Crystal & Functional & Result \\
\hline
Tm on AlGaAs2(001) & r2SCAN & interface energy -2.50 J/m² \\
Ni$_{2}$Si contact on CdS(0001) & r2SCAN & interface energy 1.38 J/m² \\
VSi2 on Si(111), with segregated Sn & r2SCAN & interface energy 1.90 J/m² \\
TaSi$_{2}$ contact on SiGe(100) & r2SCAN & interface energy 1.67 J/m² \\
LaNi$_{3}$ contact on AlN(0001) & r2SCAN & interface energy 1.37 J/m² \\
NiSi$_{2}$ contact on SiGe(100) & r2SCAN & interface energy 0.904 J/m² \\
CoGa contact on InGaP$_{2}$(001) & r2SCAN & interface energy 0.75 J/m² \\
LaSn$_{3}$ contact on AlGaSb$_{2}$(001) & r2SCAN & interface energy 0.21 J/m² \\
ZrOs$_{2}$ contact on c-BN(001) & r2SCAN & interface energy 3.33 J/m² \\
Cu$_{2}$Sb contact on c-BN(001) & r2SCAN & interface energy 4.73 J/m² \\
Cu/Ta interface & r2SCAN & interface energy 0.609 J/m²; work of separation 3.529 J/m² \\
Nb$_{2}$AlC contact on 6H-SiC(0001) & r2SCAN & interface energy 0.51 J/m² \\